Simulation summary

| Formula | Space group | Case | Theory | Remark | Result | experiment |
|---|---|---|---|---|---|---|
| titanium sesquioxide | Immm | - | r2SCAN+U | - | modulus of rigidity 81.3 GPa; modulus of elasticity 213 GPa; Poisson coefficient 0.31; mass per unit volume 4.23 g/cm^3; incompressibility K 183 GPa; AU 1.6 | Ti2O3 (R-3c): shear modulus 94.5 GPa, bulk modulus 208 GPa; Ti2O3 (trigonal, R-3c): density 4.6 g/cm³; Ti2O3 (α-Al2O3 type, R-3c): Poisson's ratio 0.303 (300 K, Hill average of single-crystal constants, ultrasonic pulse) |
| TlGaO2Cl2 | C2/c | - | HSE06+D3(BJ) | doubtful | directional harmonic mean hole mass ⟨1/mh*⟩⁻¹ 1.635 m0 | - |
| Ta₄Pt₅Ge₅ | I4̄ | - | HSE06 | - | computed Eg 1.67 eV | - |
| Er2CoGa3 | P63/mmc | (10-11) surface | r²SCAN | on (10−11), next to Co and Er | ΔE‡_diss(H₂*, r²SCAN) 0.31 eV; kinetic barrier to dissociative adsorption of H₂ gas with the r2SCAN meta-GGA 0.081 eV; dissociative chemisorption energy of H₂ with fragments on neighbouring sites at the r²SCAN level -1.07 eV; TS energy for H₂ bond scission calculated with the r2SCAN meta-GGA 0.08 eV | - |
| TlCuPuBr5 | C2/c | - | r2SCAN+U | - | occupation n_6s per Tl atom 2.0; VBM-referenced center of mass of the occupied Tl 6s partial DOS -4.64 eV; occupation n_6p per Tl atom 0.7; occupation n_3d per Cu atom 9.9; VBM-referenced center of mass of the occupied Cu 3d partial DOS -0.46 eV; occupation n_6d per Pu atom 1.8 | - |
| TlAgFe2Cl8 | R-3 | - | r2SCAN+U+rVV10 | - | θCW -26 K | - |
| In₄PAsSb₂ | Amm2 | - | HSE06 | - | computed Eg 0.20 eV | - |
| TbRh₃C | Pm3̄m | - | r²SCAN | - | average volume of terbium atoms by Bader partitioning 14.5 Å3; average volume of rhodium atoms by Bader partitioning 16.4 Å3; average volume of carbon atoms by Bader partitioning 7.7 Å3 | - |
| C₃H₈CaNO₇P | P2₁ | free carriers (electrons) | r2SCAN + SOC | - | (PF/τ)_max (300 K) 5.0 ×10¹⁰ W/(m K² s); (PF/τ)_max (600 K) 5.9 ×10¹⁰ W/(m K² s); (PF/τ)_max (900 K) 5.0 ×10¹⁰ W/(m K² s) | - |
| MnCoNi6 | Pmm2 | -0.75% uniaxial strain along [001] | PBEsol | - | distance from cobalt to the furthest atom in its first coordination sphere 2.475 Å; average transverse strain 0.223 % | - |
| CeHf₇O₁₆ | P1 | - | a photodiode's simulation (drift-diffusion, with HSE06's gap and AMSET on r2SCAN's bands) | - | QE at 248 nm 100 % | - |
| dinickel boride | Pnma | (001) slab, 9.3 Å film | optB86b-vdW | - | N(E) within ~0.2 eV of EF 0.558 states/eV per atom | - |
| BaTaRuAs₂ | I4̄m2 | - | r²SCAN | - | EFG Vzz (Ba) -9.05 ×10²¹ V/m²; barium electric field gradient (EFG) asymmetry parameter 0.00; size of the Ba NMR quadrupolar coupling CQ 51.7 MHz; highest zero-field quadrupole resonance frequency of the Ba nuclei 25.8 MHz; EFG Vzz (Ta) 20.7 ×10²¹ V/m²; tantalum electric field gradient (EFG) asymmetry parameter 0.00 | - |
| Cu₃CdTc₄O₁₂ | Im3̄ | - | r2SCAN+U, by a search for non-collinear orders | - | net magnetisation with non-collinear spins allowed 1.57 μB per formula unit | - |
| LaMn₆Ge₆ | Immm | - | r²SCAN | - | occupation n_5d per La atom 2.6; centre of gravity of the occupied La 5d states with respect to the Fermi energy -3.33 eV; occupation n_4f per La atom 0.2; centre of gravity of the occupied La 4f states with respect to the Fermi energy -2.00 eV; occupation n_3d per Mn atom 5.7; centre of gravity of the occupied Mn 3d states with respect to the Fermi energy -2.91 eV | - |
| TiV2Cr2 | Cmcm | - | r²SCAN | - | magnetic moment per atom 0.00 μ_B/atom | - |